formula & symmetry & functional & result \\
\hline
Ti4AuAsC2 & P-6m2 & MS1 & unit cell volume 108.0 Å³; number of atoms in the cell 8; volume per atom 13.50 Å³ \\
NaVO$_2$ & #12 & DFT-PBE & unit cell volume (8 atoms) 83.54 Å³ \\
TiCu$_2$Pt & #225 & PET-OMAD-S (machine-learned potential) & unit cell volume 211.1 Å³; number of formula units Z 4 \\
NiFe & #166 & MACE-MPA-0 (machine-learned potential) & unit cell volume (hexagonal axes, 6 atoms) 68.58 Å³; volume per atom 11.43 Å³ \\